| compound | symmetry | method | E_above_hull [meV atom⁻¹] | E_coh [eV atom⁻¹] | N(E_F) [per eV per atom] | Sommerfeld parameter γ from the bare DOS at E_F [mJ/(mol K²)] | theoretical density [g/cm3] |
|---|---|---|---|---|---|---|---|
| ordered Mg0.5Zn0.5Ni | No. 139 | r2SCAN meta-GGA | 46 | 3.30 | 0.27 | 1.28 | 6.93 |